First-principles data

KCd2 (Imma), temperature: 100
functional: self-consistent phonons (a learned potential corrected by r2SCAN, on DFT's structure as the potential relaxed it when warm)
SCPH vibrational entropy S_vib at 100 K (r2SCAN-corrected potential): 75.9 J/(mol K)
lowest temperature of dynamical stability from SCPH with an r2SCAN-corrected MLIP: 0.0 K